Calculated properties

MnFePd [I4mm]
functional: MACE-MPA-0 (machine-learned potential)
remark: doubtful: it relaxed to a cell whose proportions differ from the given one's by over 8%
volume of the conventional unit cell (6 atoms): 82.64 Å³
volume per atom: 13.77 Å³

Cr3Mn3Bi2 [P-6m2, no. 187]
functional: MACE-MPA-0 (machine-learned potential)
volume of the conventional unit cell (Z = 1): 133.2 Å³

SrLaNO [R3m, no. 160]
functional: vdW-DF2
volume of the conventional unit cell (hexagonal axes): 232.3 Å³
number of formula units Z: 3

InGaTe2 [P-6m2, no. 187]
functional: PBE+D3(BJ)
volume of the conventional unit cell: 260.6 Å³
number of formula units Z: 2

CaCo2O4 [Pmmn, no. 59]
functional: r²SCAN
volume of the conventional unit cell (14 atoms): 149.0 Å³

Tl2GeBr4Cl2 [Imm2, no. 44]
functional: rev-vdW-DF2
volume of the conventional unit cell: 514.6 Å³
number of atoms in the cell: 18

stannite copper cadmium germanium selenide [I-42m, no. 121]
functional: MACE-MPA-0 (machine-learned potential)
volume of the conventional unit cell: 383.3 Å³
number of formula units Z: 2

LiAlO2 [P41212]
functional: optB88-vdW
volume of the conventional unit cell (Z = 4): 173.0 Å³